Computed values

r²SCAN+rVV10, harmonic gives Ca₃MgTe₄ in Cmmm, #65 a lowest wavenumber of the cell-doubling phonons calculated with r2SCAN (negative if imaginary) of 44 cm^-1, a r2SCAN maximum zone-center phonon frequency without the nonanalytic correction of 238 cm^-1, a lowest zone-centre optical mode frequency calculated with r2SCAN (negative if imaginary) of 56 cm^-1, a r²SCAN mean phonon frequency of 126 cm^-1, a ZPVE (r²SCAN) of 23.4 meV/atom and an upper edge divided by lower edge of the lowest-frequency gap in the r2SCAN phonon spectrum (set to 1 without a gap) of 1.
r²SCAN+rVV10, harmonic predicts that BiGa₂Se₄ in P4/nnc, #126 has a lowest wavenumber of the cell-doubling phonons calculated with r2SCAN (negative if imaginary) of 21 cm^-1, a r2SCAN maximum zone-center phonon frequency without the nonanalytic correction of 296 cm^-1, a lowest zone-centre optical mode frequency calculated with r2SCAN (negative if imaginary) of 31 cm^-1, a r²SCAN mean phonon frequency of 144 cm^-1, a ZPVE (r²SCAN) of 26.8 meV/atom and an upper-to-lower edge frequency ratio of the lowest phonon band gap from dispersion-corrected r2SCAN (1 if no gap) of 1.049.